DFT results

compound  space group  method  isochoric heat capacity (50 K) [J/(mol K)]  isochoric heat capacity (100 K) [J/(mol K)]  isochoric heat capacity (200 K) [J/(mol K)]  isochoric heat capacity (298 K) [J/(mol K)]  isochoric heat capacity (600 K) [J/(mol K)]  isochoric heat capacity (1000 K) [J/(mol K)]
Rb2MoS4  Pnma  r2SCAN+rVV10  75.6  115.5  146.3  158.9  170.1  172.9
Rb2S2  Immm  r2SCAN+rVV10  50.0  76.8  90.4  94.8  98.4  99.2